DFT results

Calculations on platinum germanide (Pt2Ge) (I4/mmm) with r2SCAN yield a total magnetic moment of 0.00 μB per formula unit.
Calculations on RhRuTaO6 (P42nm) with r2SCAN yield a magnetic moment of 0.00 μB/formula unit.
Calculations on ruthenium niobium oxide (RuNbO4) (Cmmm) with LDA yield a net magnetic moment of 0.00 μB per formula unit.
Calculations on RhSbTe (P2_13) with r2SCAN+rVV10 yield a net magnetic moment of 0.00 μB per formula unit.
Calculations on Bi2RuScO6 (P4/mmm) with PBEsol (remark: another spin order may be lower) yield a total magnetic moment of 1.10 μB/formula unit.
With r2SCAN+U, we obtain for K2NaVOF5 (I4mm) (remark: the magnetic order is undecided) a total spin moment per formula unit of 1.0 μB.
Calculations on K2BeSiO4 (I-4) with r2SCAN yield a magnetic moment per formula unit of 0.00 μB.
With optB86b-vdW+SOC, we obtain for the V-Co-Pt compound VCo2Pt (P4/mmm) (remark: doubtful) a magnetic moment of 0.83 μB per formula unit.
With r2SCAN+rVV10, we obtain for calcium thorium sulfide (Ca3ThS4) (P6_3/mmc) a magnetic moment of 0.00 μB/formula unit.
With r2SCAN+U+rVV10, we obtain for aluminum titanium selenide (AlTiSe3) (P2_12_12_1) (remark: the magnetic order is undecided) a net moment per formula unit of 0.00 μB.
With r2SCAN, we obtain for the Co-Ir compound Co13Ir2 (P-1) a net moment of 26.26 μB/formula unit.
Calculations on MnCN2 (P-6m2) with PBEsol yield a net magnetic moment of 0.00 μB per formula unit.
With r2SCAN, we obtain for LiZr2N3 (Immm) a total magnetic moment of 0.00 μB/formula unit.
Calculations on Ni5Al6O14 (Cmmm) with r2SCAN yield a net moment of 0.00 μB/formula unit.
Calculations on manganese cobalt aluminum germanide (Mn2Co4AlGe) (P4/mmm) with LDA (remark: another spin order may be lower) yield a magnetic moment of 9.00 μB/formula unit.
With PBEsol, we obtain for lanthanum manganese oxide (LaMn2O6) (P-31m) a total magnetic moment per formula unit of 5.00 μB.